Calculated properties

Q: What does r²SCAN give for orthorhombic Hf₃NbTa₄Ge₄ (Amm2, No. 38)?
A: The conventional cell volume (24 atoms) is 431.4 Å³ and the volume per atom is 17.98 Å³.

Q: What does r2SCAN+U give for FeTi2O5 (Cmcm)?
A: The unit-cell volume (Z = 4) is 372.2 Å³.

Q: What does r²SCAN give for rhombohedral Th₃N₄ (trithorium tetranitride) (R3̄m, No. 166)?
A: The unit-cell volume (hexagonal axes) is 356.9 Å³ and the number of atoms in the cell is 21.

Task: estimate the GGA-PBEsol result for WC-type niobium mononitride (P6̄m2, No. 187).
Answer: cell volume V 21.68 Å³ and number of formula units Z 1

Task: estimate the GGA-PBEsol result for monoclinic MgMn₂Hg₂Te₅ (Cm, No. 8).
Answer: volume of the conventional unit cell (20 atoms) 648.7 Å³

Q: What does r²SCAN give for double perovskite Pb₂MgTeO₆ (R3̄, No. 148)?
A: The unit cell volume (hexagonal axes) is 381.9 Å³ and the number of atoms in the cell is 30.

Q: What does r²SCAN give for tetragonal TiNi₁₂Zn₃ (P4/mmm, No. 123)?
A: The unit cell volume is 177.8 Å³ and the number of formula units Z is 1.

Q: What does GGA-PBEsol give for tetragonal LaLuAl₂O₆ (P4/mmm, No. 123)?
A: The unit cell volume (10 atoms) is 102.5 Å³.

Q: What does HSE06+D3(BJ) give for rhombohedral C₃H₁₂GaN (R3m, No. 160)?
A: The volume of the unit cell (hexagonal axes, Z = 3) is 464.2 Å³.

Q: What does OFR2 give for tetragonal ZrAuGe₂ (P4/mmm, No. 123)?
A: The unit cell volume is 70.20 Å³ and the number of formula units Z is 1.

Q: What does PBE0 give for trigonal InAl₅As₄Sb₂ (P3m1, No. 156)?
A: The unit cell volume is 308.2 Å³ and the number of formula units Z is 1.

Task: estimate the PET-OMAD-S (machine-learned potential) result for tetragonal Pt₃Ga (I4/mcm, No. 140).
Answer: unit cell volume 235.6 Å³, number of atoms in the cell 16 and volume per atom 14.72 Å³

Task: estimate the r²SCAN result for orthorhombic Ti₃VC₂N₂ (Cmmm, No. 65).
Answer: cell volume V 151.8 Å³ and number of atoms in the cell 16

Q: What does r2SCAN+rVV10 give for orthorhombic Sc₅As₄Te (Immm, No. 71)?
A: The unit-cell volume (20 atoms) is 425.0 Å³.

Task: estimate the r2SCAN+rVV10 result for orthorhombic FeCoPCl (Pmm2, No. 25).
Answer: unit cell volume 63.99 Å³, number of atoms in the cell 4 and volume per atom 16.00 Å³

Task: estimate the SevenNet-0+D3(BJ) (machine-learned potential) result for hexagonal WSeTe (P6₃mc, No. 186).
Answer: unit cell volume 134.9 Å³ and number of formula units Z 2

Task: estimate the GGA-PBE result for ZrSi (Fm-3m).
Answer: unit-cell volume 157.2 Å³ and number of atoms in the cell 8

Task: estimate the HSEsol+SOC result for rhombohedral La₄Zn₃Ga (R3̄m, No. 166).
Answer: cell volume V (hexagonal axes, 24 atoms) 622.3 Å³ and volume per atom 25.93 Å³

Task: estimate the GFN1-xTB (tight binding) result for Pb5Se4Te (P-3m1).
Answer: cell volume V 671.9 Å³ and number of atoms in the cell 20

Q: What does r²SCAN give for ZrCoAs (F-43m)?
A: The volume of the conventional unit cell is 195.7 Å³ and the number of formula units Z is 4.

Q: What does r²SCAN give for trigonal SrSi₂ (strontium disilicide) (P3̄m1, No. 164)?
A: The cell volume V is 70.46 Å³, the number of atoms in the cell is 3 and the volume per atom is 23.49 Å³.

Task: estimate the PET-OMat-S (machine-learned potential) result for orthorhombic BaPb₂Sb₂ (Cmc2₁, No. 36).
Answer: volume of the conventional unit cell 741.5 Å³ and number of formula units Z 4

Q: What does rev-vdW-DF2 give for rhombohedral CdSe (cadmium(II) selenide) (R3m, No. 160)?
A: The volume of the conventional unit cell (hexagonal axes, 18 atoms) is 533.5 Å³.

Task: estimate the r²SCAN result for Zr4Al (I4/m).
Answer: unit cell volume (10 atoms) 216.8 Å³ and volume per atom 21.68 Å³